DFT results

Formula & Space group & Case & Theory & Work function [eV] \\
\hline
Au2 Er5 Sb1 & #140 & (101) surface plane, top layer half a layer of Er, then Er and Au & r²SCAN & 2.93 \\